| Compound | Space group | Case | Theory | Remark | Result |
|---|---|---|---|---|---|
| Ta2Te3 | C2/m | (20-1) face, terminated by Te over Te and Te | r²SCAN+rVV10 | - | work function 4.82 eV |
| Sb(CH3)(N3)2 | P-1 | - | r²SCAN+rVV10 | - | distance to the next valence band 0.58 eV |
| MgTeO3 (magnesium tellurite) | Pnma | negative charge carriers (e⁻) | r²SCAN with spin–orbit coupling | - | Seebeck coefficient at 900 K (doping 1e+18 per cm³) -780 μV/K; Seebeck coefficient at 900 K (doping 1e+19 per cm³) -581 μV/K; Seebeck coefficient at 900 K (doping 1e+20 per cm³) -383 μV/K; Seebeck coefficient at 900 K (doping 1e+21 per cm³) -187 μV/K |
| Si2Te3 (silicon telluride) | P-31m | at a temperature of 600 K | r²SCAN+rVV10 | - | median free path (heat carriers) 22 nm; median speed (heat carriers) 2.0 km/s; median lifetime (heat carriers) 9.1 ps |
| C11H16N2O6Zn | P1 | holes | HSE06 with spin–orbit coupling | - | Seebeck coefficient at 300 K (doping 1e+18 per cm³) 687 μV/K; Seebeck coefficient at 300 K (doping 1e+19 per cm³) 488 μV/K; Seebeck coefficient at 300 K (doping 1e+20 per cm³) 293 μV/K; Seebeck coefficient at 300 K (doping 1e+21 per cm³) 105 μV/K |
| BaRuGe3 | I4mm | - | DFT-r2SCAN | - | volume 21.4 Å³ per atom |
| BaZn3Sn4O12 | Im-3 | O vacancy, in the growth that favours it most | r²SCAN with HSE06 band edges | further charges may be stable | formation energy with Fermi level at valence band top (charge +2) -3.68 eV; formation energy with Fermi level at valence band top (charge +1) -1.03 eV; formation energy with Fermi level at valence band top (charge 0) 1.60 eV |
| Au (001)/TiN (001) stack | - | - | r²SCAN+rVV10 | - | work of separation 1.74 J/m²; work of adhesion (at most twice the metal's surface energy) 1.74 J/m²; contact angle 75 degrees; spacing 2.63 Å |
| ZnTe (zinc telluride) | P6422 | Na interstitial | the study of a defect (r²SCAN+rVV10, against HSE06's band edges) | - | defect's formation energy in mid-gap, under the growth that favours it 1.28 eV; interstitial's formation energy in mid-gap, from its element -0.12 eV |
| MgAg3Sn | Cmcm | - | DFT-r2SCAN | - | interband ε2 (0.5 eV) 72; interband ε2 (0.75 eV) 53; interband ε2 (1 eV) 33; interband ε2 (1.25 eV) 26; interband ε2 (1.5 eV) 25; interband ε2 (2 eV) 18 |
| Ni3Bi2Se2 | C2/m | - | DFT-r2SCAN | - | states at Fermi level with spin-orbit coupling 0.40 per eV per atom |
| Ba2IrO6 | P63mc | (10-11) surface, ending in Ba over O | DFT-r2SCAN | - | work function 4.05 eV |
| Ba3WO6 (tribarium tungstate) | P-1 | at a temperature of 300 K | DFT-r2SCAN | - | frequency below which heat is carried in 100 nm grains (50%) 45 cm-1; frequency below which heat is carried in 100 nm grains (90%) 334 cm-1 |
| CeU2S5 | Pna21 | - | DFT-r2SCAN | - | electrons per atom (filled shells, S 3p) 4.5; band centre from the valence band top (filled shells, S 3p) -3.52 eV |
| Na2CaPd2O6 | C2/m | - | DFT-r2SCAN | - | distance to the next valence band 0.44 eV |
| PbBiNpO6 | P42nm | - | DFT-r2SCAN | - | formation energy -1.97 eV per atom |
| ThWB4 | Cmmm | - | DFT-r2SCAN | - | bulk modulus 235 GPa |
| Hf2Zr2CuZnGa2 | R3m | (4+4) SL | DFT-r2SCAN | - | formation energy -0.35 eV per atom |
| C8H6Se2 | P21/c | with the lattice vectors of C8H6S2 | HSE06+D3(BJ) | - | lowest optical phonon at the zone centre (negative if imaginary) 36.20 cm⁻¹ |
| hexagonal yttrium oxysulfide | P-3m1 | holes | r²SCAN with spin–orbit coupling | - | Seebeck coefficient at 600 K (doping 1e+18 per cm³) 694 μV/K; Seebeck coefficient at 600 K (doping 1e+19 per cm³) 496 μV/K; Seebeck coefficient at 600 K (doping 1e+20 per cm³) 300 μV/K; Seebeck coefficient at 600 K (doping 1e+21 per cm³) 118 μV/K |
| MgYNiCu | F-43m | (110) face, thickness t = 6.9 Å | r²SCAN+rVV10 | - | work function 3.46 eV |
| LaPO4 | P6222 | - | DFT-r2SCAN | signs depend on the cell's orientation | piezoelectric stress coefficient (e14) -0.01 C/m² |
| RaPuCl6 | R-3 | - | r²SCAN+rVV10 | - | nearest neighbours (Pu–Cl) 2.60 Å; nearest neighbours (Ra–Cl) 3.18 Å |
| V8Rh | I4/mmm | - | DFT-r2SCAN | - | states at the Fermi level 1.14 per eV per atom |
| Ca2BiSbO6 | R-3 | - | DFT-PBEsol | - | lowest optical phonon at the zone centre (negative if imaginary) 120.5 cm⁻¹; mean electronic relative permittivity 4.992; long-wavelength refractive index (mean over directions) 2.234; birefringence (extraordinary less ordinary index) -0.117 |
| Sr4Pt3Ge | Pmm2 | - | DFT-r2SCAN | - | field gradient Vzz (Ge) -2.03 ×10²¹ V/m²; quadrupole coupling size (Ge) 9.62 MHz |
| GaAmO3 | P63/mmc | - | DFT-HSE06 | - | calculated least direct gap 2.07 eV |
| Cs2AgPdO4 | Amm2 | - | DFT-r2SCAN | - | electron mass (along a) 5.5 m_e; electron mass (along b) 18 m_e; electron mass (along c) 43 m_e |
| Rb2InPuCl6 | P21/c | - | DFT-HSE06 | - | calculated least direct gap 3.13 eV |
| Rb3CuHg2Cl8 | P-3m1 | - | r²SCAN+rVV10 | - | electron mass (in the ab plane) 0.37 m_e; electron mass (along c) 0.71 m_e |
| La2ZnIn3 | Pmm2 | - | DFT-r2SCAN | - | reflectance (450 nm) 47 %; reflectance (550 nm) 49 %; reflectance (633 nm) 56 %; reflectance (650 nm) 57 % |
| BaCaMg | I4mm | biaxially strained by +2% in the (110) plane, cell otherwise fixed | DFT-PBEsol | - | lowest optical phonon at the zone centre (negative if imaginary) 84.51 cm⁻¹ |